Simulation summary

LDA predicts that HfPd2Si2 (No. 139) has a conventional cell volume (Z = 2) of 150.6 Å³.
HSE06 gives LiBSnO4 (I-4) a unit-cell volume (Z = 2) of 156.0 Å³ and a volume per atom of 11.14 Å³.
PBEsol gives ordered CdS0.6Se0.4 (No. 71) a unit cell volume (20 atoms) of 412.5 Å³.
r2SCAN+rVV10 predicts that Na6SeS5 (No. 150) has a unit cell volume (24 atoms) of 525.1 Å³ and a volume per atom of 21.88 Å³.
r2SCAN gives PdAu2Sn2Sb2 (C2/m) a unit cell volume of 325.6 Å³, a number of atoms in the cell of 14 and a volume per atom of 23.26 Å³.
r2SCAN predicts that Mn3Al9Sn (P63/mmc) has a cell volume (Z = 2) of 405.6 Å³ and a volume per atom of 15.60 Å³.
r2SCAN+rVV10 gives Bi3Sb2Te2 (No. 12) a unit cell volume (Z = 2) of 486.9 Å³.
r2SCAN gives B6PAs3Sb2 (P3m1) a unit cell volume of 178.0 Å³ and a number of atoms in the cell of 12.
LDA predicts that beryllium acetylide (BeC2) (No. 136) has a cell volume V (6 atoms) of 54.00 Å³.
r2SCAN predicts that Ag5H2F12 (No. 14) has a unit-cell volume of 484.9 Å³, a number of formula units Z of 2 and a volume per atom of 12.76 Å³.
PET-OMat-S (machine-learned potential) predicts that Cr3FeAl4 (No. 123) (remark: not the ground state) has a volume of the unit cell (8 atoms) of 107.1 Å³.
PET-OMat-S (machine-learned potential) gives Hf4CrFe3 (P4/mmm) a volume of the unit cell (8 atoms) of 126.2 Å³ and a volume per atom of 15.77 Å³.
r2SCAN gives KCuSe (No. 194) a unit cell volume of 144.5 Å³ and a number of formula units Z of 2.
LDA predicts that GaAlBAs3 (Cm) has a cell volume V (Z = 2) of 228.3 Å³.
MEAM (force field) gives PtCu6 (No. 166) a conventional cell volume (hexagonal axes) of 253.2 Å³ and a number of formula units Z of 3.
PET-OMAD-S (machine-learned potential) predicts that Mo3CuAl4 (No. 123) has a conventional cell volume of 115.6 Å³ and a number of atoms in the cell of 8.